Simulation summary

When tetragonal Pd6CoFe (P4/mmm) (double counting: fixed, bands: r2scan, kelvin: 600) is calculated with r2SCAN+DMFT at 600 K with a fixed double counting, the smaller of the magnetic-ion shares of the valence and conduction band edge states in DMFT, taken as 0 when no gap exists or a wide band sets it is 0.00 %.

We ran r2SCAN meta-GGA on hexagonal Zn3Ni2Ca (P6/mmm) and found that its N_3d(EF) of Ca in states/(eV·Ca atom) is 0.36, its N_3d(EF) of Ni in states/(eV·Ni atom) is 0.57 and its N_3d(EF) of Zn in states/(eV·Zn atom) is 0.013.

When TiPdGe (Pnma) is calculated with r2SCAN+DMFT at 600 K with a fixed double counting, the smaller of the magnetic-ion shares of the valence and conduction band edge states in DMFT, taken as 0 when no gap exists or a wide band sets it is 0.00 %.

When orthorhombic Rh4Mn3Mg (Pmmm) is calculated with r2SCAN meta-GGA, the unscreened plasma frequency is 4.15 eV, the Fermi velocity vF (rms) is 3.50 ×10⁵ m/s, the ρλ is 12.5 ×10⁻¹⁶ Ω m², the ωp,min is 1.49 eV, the ωp,max is 5.71 eV and the product of bulk resistivity and mean free path (ρ0λ) along the optimal axis is 7.21 ×10⁻¹⁶ Ω m².